With r2SCAN, we obtain for RbGe3NbO9 (P-6c2) a cell volume of 442.7 Å³ and a number of atoms in the cell of 28.
Calculations on In₂PAs (#123) with PBEsol yield a volume of the unit cell of 85.89 Å³ and a number of formula units Z of 1.
Calculations on Si3GeSn2 (Imm2) with PBEsol yield a cell volume V (Z = 2) of 298.6 Å³ and a volume per atom of 24.88 Å³.
With r2SCAN, we obtain for GdAg2Zn (Fm-3m) a unit-cell volume of 320.0 Å³, a number of atoms in the cell of 16 and a volume per atom of 20.00 Å³.
With PET-OMAD-S (machine-learned potential), we obtain for Ti₁₀PdPt (#12) a cell volume V (Z = 2) of 382.4 Å³.
Calculations on RbAg₂CeCl₈ (#2) with r2SCAN+rVV10 yield a volume of the unit cell of 334.6 Å³ and a number of formula units Z of 1.
With HSE06, we obtain for Be₃PdS₄ (#131) a cell volume V of 245.9 Å³, a number of formula units Z of 2 and a volume per atom of 15.37 Å³.
Calculations on ordered Co₂Si₀.₇₅Ge₀.₂₅ (#6) with SevenNet-l3i5 (machine-learned potential) yield a cell volume of 130.8 Å³, a number of atoms in the cell of 12 and a volume per atom of 10.90 Å³.
With r2SCAN, we obtain for Ca₃Mg₂Zn₂ (#12) a conventional cell volume of 378.7 Å³ and a number of atoms in the cell of 14.
With SevenNet-l3i5 (machine-learned potential), we obtain for SrCaPBr (#123) a unit cell volume of 114.7 Å³, a number of atoms in the cell of 4 and a volume per atom of 28.68 Å³.
Calculations on Cu₂HgI₂Cl₂ (#3) with r2SCAN+rVV10 yield a volume of the conventional unit cell of 193.0 Å³, a number of atoms in the cell of 7 and a volume per atom of 27.57 Å³.
With r2SCAN+rVV10, we obtain for ordered Cs₂In₁.₅Al₀.₅SiP₄ (#23) a cell volume V (36 atoms) of 1018 Å³.
Calculations on LuIn₃ (#221) with PET-OMAD-S (machine-learned potential) yield a volume of the unit cell (Z = 1) of 92.90 Å³.
With MACE-MPA-0 (machine-learned potential), we obtain for ordered Hf₀.₅Zr₀.₂₅Ti₀.₂₅O₂ (#111) a cell volume of 132.5 Å³ and a number of atoms in the cell of 12.
With r2SCAN, we obtain for NpNiB₄ (#55) a unit cell volume (Z = 4) of 232.6 Å³ and a volume per atom of 9.690 Å³.
With PBEsol, we obtain for half-Heusler MnPtSn (#216) a unit cell volume of 229.6 Å³ and a number of atoms in the cell of 12.
With MS0, we obtain for CuAu-ordered copper aluminum disulfide a volume of the conventional unit cell (Z = 1) of 73.23 Å³ and a volume per atom of 18.31 Å³.
With r2SCAN, we obtain for IrNiSi₂ (#31) a unit-cell volume of 105.9 Å³ and a number of formula units Z of 2.
Calculations on In₂ZnSnO₄ (#164) with LDA yield a cell volume V (Z = 1) of 121.7 Å³ and a volume per atom of 15.22 Å³.
With r2SCAN, we obtain for Nb₆Cr₇ (#166) a unit-cell volume (hexagonal axes, 39 atoms) of 576.8 Å³.
Calculations on Ca₁₆SmCu₃₁O₆₄ (#2) with r2SCAN yield a volume of the conventional unit cell (112 atoms) of 1241 Å³.
With PBEsol, we obtain for MgBi₂HfO₆ (#146) a unit cell volume (hexagonal axes, Z = 3) of 400.9 Å³ and a volume per atom of 13.36 Å³.
With TPSS, we obtain for B20 manganese monosilicide a cell volume V (8 atoms) of 90.02 Å³.
With PET-OMAD-S (machine-learned potential), we obtain for palladium a unit cell volume of 58.14 Å³ and a number of atoms in the cell of 4.
Calculations on ZrSnO₄ (#7) with r2SCAN yield a unit-cell volume of 141.8 Å³, a number of atoms in the cell of 12 and a volume per atom of 11.82 Å³.
Calculations on ordered Sn₀.₅Si₀.₅Ge₂N₄ (#6) with PET-OMAD-S+D3(BJ) (machine-learned potential) yield a unit cell volume of 172.2 Å³, a number of atoms in the cell of 14 and a volume per atom of 12.30 Å³.
Calculations on LaGa2N3 (Cmc21) with r2SCAN yield a unit cell volume (Z = 4) of 335.8 Å³.
Calculations on La₃Ga₄ (#71) with MACE-MPA-0 (machine-learned potential) yield a unit cell volume of 368.6 Å³, a number of atoms in the cell of 14 and a volume per atom of 26.33 Å³.
With r2SCAN, we obtain for Ca₂Ru₂Zn (#71) a volume of the unit cell of 205.9 Å³ and a number of formula units Z of 2.
With r2SCAN, we obtain for Ca₃PdAg₈ (#160) a cell volume (hexagonal axes) of 742.7 Å³ and a number of formula units Z of 3.
Calculations on Cs₃CdBr₅ (#140) with PBE yield a unit-cell volume of 1576 Å³ and a number of formula units Z of 4.
With r2SCAN, we obtain for Zr6N5 (C2/m) a volume of the conventional unit cell of 290.6 Å³ and a number of formula units Z of 2.